First-principles data

C30H28N2O14Zn3 (space group P-1) by r²SCAN+rVV10 → shear modulus 9.9 GPa, Young's modulus 26.2 GPa, Poisson ratio 0.32, density 1.82 g/cm³, hydrostatic bulk modulus 17.6 GPa, universal anisotropy index 4.3
BaYZn3GaO7 (space group P63mc) by r2SCAN meta-GGA → shear modulus 45.4 GPa, Young's modulus 122 GPa, Poisson ratio 0.34, density 5.60 g/cm³, hydrostatic bulk modulus 128 GPa, universal anisotropy index 0.07
CoCs2I4 (space group Pnma) by r²SCAN+U+rVV10 → shear modulus 4.9 GPa, Young's modulus 12.9 GPa, Poisson ratio 0.32, density 4.39 g/cm³, hydrostatic bulk modulus 12.0 GPa, universal anisotropy index 0.41
V2ZrO6 (space group Cm) by r²SCAN+U → shear modulus 75.4 GPa, Young's modulus 196 GPa, Poisson ratio 0.30, density 4.72 g/cm³, hydrostatic bulk modulus 160 GPa, universal anisotropy index 0.80
Al8Nb3Ti (space group P4/mmm) by r2SCAN meta-GGA → shear modulus 93 GPa, Young's modulus 228 GPa
NaSCN (sodium rhodanide) (space group Pnma) by r²SCAN+rVV10 → shear modulus 8 GPa, Young's modulus 22 GPa
CsYSeO3Cl2 (space group P2_1/c) by r²SCAN+rVV10 → shear modulus 13.2 GPa, Young's modulus 34.0 GPa, Poisson ratio 0.29, density 3.53 g/cm³, hydrostatic bulk modulus 21.9 GPa, universal anisotropy index 5.3
IrCoF6 (space group R-3) by r²SCAN+U → shear modulus 25.7 GPa, Young's modulus 62.9 GPa, Poisson ratio 0.22, density 6.09 g/cm³, hydrostatic bulk modulus 35.4 GPa, universal anisotropy index 3.1
BaPtIn6 (space group P4/mmm) by r2SCAN meta-GGA → shear modulus 26.6 GPa, Young's modulus 69.2 GPa, Poisson ratio 0.30, density 8.00 g/cm³, hydrostatic bulk modulus 57.6 GPa, universal anisotropy index 0.04
Ni4ZrAs2 (space group P4_2/mnm) by r2SCAN meta-GGA → shear modulus 72 GPa, Young's modulus 192 GPa
Zn2Ru2La2C (space group C2/m) by r2SCAN meta-GGA → shear modulus 32.1 GPa, Young's modulus 85.5 GPa, Poisson ratio 0.33, density 7.69 g/cm³, hydrostatic bulk modulus 84.9 GPa, universal anisotropy index 1.3
AuCuCa2As2 (space group P-6m2) by r2SCAN meta-GGA → shear modulus 37.5 GPa, Young's modulus 95.2 GPa, Poisson ratio 0.27, density 6.39 g/cm³, hydrostatic bulk modulus 63.1 GPa, universal anisotropy index 0.54
YC2 (space group C2/m) by r2SCAN meta-GGA → shear modulus 57.9 GPa, Young's modulus 150 GPa, Poisson ratio 0.29, density 4.73 g/cm³, hydrostatic bulk modulus 120 GPa, universal anisotropy index 5.3 [lab value: YC2 (CaC2 type, I4/mmm): density = 4.528 g/cm³]
Pd3SrSe4 (space group Pm-3n) by r2SCAN meta-GGA → shear modulus 28 GPa, Young's modulus 76 GPa
ThFe12O20 (space group F23) by r2SCAN meta-GGA → shear modulus 28 GPa, Young's modulus 72 GPa
AgK (space group R-3m) by r²SCAN+rVV10 → shear modulus 4 GPa, Young's modulus 10 GPa
Ni6ScAs4 (space group P-6m2) by r2SCAN meta-GGA → shear modulus 52.7 GPa, Young's modulus 143 GPa, Poisson ratio 0.35, density 7.91 g/cm³, hydrostatic bulk modulus 160 GPa, universal anisotropy index 0.04
Heusler InCu2Ce by r2SCAN meta-GGA → shear modulus 38 GPa, Young's modulus 98 GPa
AuTi4GeN2 (space group P-6m2) by r2SCAN meta-GGA → shear modulus 88.2 GPa, Young's modulus 229 GPa, Poisson ratio 0.30, density 7.79 g/cm³, hydrostatic bulk modulus 186 GPa, universal anisotropy index 0.05
cubic trivanadium silicide by r2SCAN meta-GGA → shear modulus 86 GPa
AuPtPdY (space group Pmmm) by r2SCAN meta-GGA → shear modulus 53.4 GPa, Young's modulus 143 GPa, Poisson ratio 0.34, density 13.7 g/cm³, hydrostatic bulk modulus 151 GPa, universal anisotropy index 0.19
In2Ta3S6 (space group R32) by r2SCAN meta-GGA → shear modulus 26.4 GPa, Young's modulus 62.8 GPa, Poisson ratio 0.19, density 6.49 g/cm³, hydrostatic bulk modulus 19.2 GPa, universal anisotropy index 6.0
C12H16CuN2O8 (space group P-1) by r²SCAN+rVV10 → shear modulus 9.0 GPa, Young's modulus 24.6 GPa, Poisson ratio 0.36, density 1.90 g/cm³, hydrostatic bulk modulus 20.2 GPa, universal anisotropy index 12
Cu2RhTi (space group I4/mmm) by r2SCAN meta-GGA → shear modulus 62.3 GPa, Young's modulus 168 GPa, Poisson ratio 0.35, density 8.89 g/cm³, hydrostatic bulk modulus 188 GPa, universal anisotropy index 1.4
Ta2Cu4La2Ba4O17 (space group P4/mmm) by r2SCAN meta-GGA → shear modulus 84 GPa, Young's modulus 212 GPa
Fe3V2WP6O24 (space group R3) by r²SCAN+U → shear modulus 62.2 GPa, Young's modulus 163 GPa, Poisson ratio 0.31, density 3.85 g/cm³, hydrostatic bulk modulus 140 GPa, universal anisotropy index 0.08
Pt2Ge3 (space group P2_1/m) by r2SCAN meta-GGA → shear modulus 44.9 GPa, Young's modulus 120 GPa, Poisson ratio 0.33, density 11.1 g/cm³, hydrostatic bulk modulus 115 GPa, universal anisotropy index 1.9
YMoN2 (space group Pnma) by r2SCAN meta-GGA → shear modulus 148 GPa, Young's modulus 364 GPa, Poisson ratio 0.23, density 7.37 g/cm³, hydrostatic bulk modulus 225 GPa, universal anisotropy index 0.19
Cd2HgS3 (space group Cc) by r²SCAN+rVV10 → shear modulus 15 GPa, Young's modulus 42 GPa
CuSb2S4 (space group Fd-3m) by r2SCAN meta-GGA → shear modulus 26.2 GPa, Young's modulus 70.1 GPa, Poisson ratio 0.34, density 4.64 g/cm³, hydrostatic bulk modulus 72.0 GPa, universal anisotropy index 0.16
Nb2CSe (space group P63/mmc) by r2SCAN meta-GGA → shear modulus 79.2 GPa, Young's modulus 205 GPa, Poisson ratio 0.29, density 7.69 g/cm³, hydrostatic bulk modulus 161 GPa, universal anisotropy index 0.20
Na14Cu7Ti5Sn2O28 (space group C2/m) by r²SCAN+U → shear modulus 66 GPa, Young's modulus 165 GPa